crystal  space group  system  theory  remark  result
Pd2 Y3 Zn1  P4/mmm  -  r²SCAN  -  quadrupole coupling size (Zn) 5.45 MHz; highest NQR line (Zn) 1.63 MHz
Cd1 O3 Zn2  Imm2  -  r2SCAN+rVV10  -  bulk modulus 138 GPa
Al2 As2 Eu1 O7  R32  recoil-free γ-ray resonance absorption by europium-151  r²SCAN  -  isomer shift against EuF3 (Eu) -14.6 mm/s; quadrupole coupling (Eu) -7.60 mm/s; field gradient Vzz (Eu) -6.05 ×10²¹ V/m²; field gradient's asymmetry (Eu) 0.00
In2 Li1 P1 Te2  I-4m2  -  r2SCAN+rVV10  -  shear modulus 16 GPa; Young's modulus 41 GPa
Mo1 Ti2  Pnma  -  r²SCAN  -  wavelength (dip in reflectance) 450 nm; reflectance (dip in reflectance) 57 %
Fe1 O24 P6 Ti4  P-1  at 300 K  r2SCAN+U  -  frequency below which heat is carried in 100 nm grains (50%) 75 cm-1; frequency below which heat is carried in 100 nm grains (90%) 318 cm-1
F4 Sn1 V1  C2/c  -  r2SCAN+U  -  hole mass (at 10° from the normal to the ab plane) 9.7 m_e; hole mass (at 10° from a) 44 m_e
melt-quenched amorphous strontium-titanium-oxygen (20 at.% Sr, 20 at.% Ti and 60 at.% O)  -  Cl_{i} defect, mean over sites  HSE06  this method failed its lab check; a learned potential made the glass  transition level above valence band (+1/0) 1.95 eV; transition level below conduction band (+1/0) 2.86 eV; transition level above valence band (0/-1) 1.18 eV; transition level below conduction band (0/-1) 3.63 eV; transition level above valence band (+1/-1) 1.56 eV; transition level below conduction band (+1/-1) 3.24 eV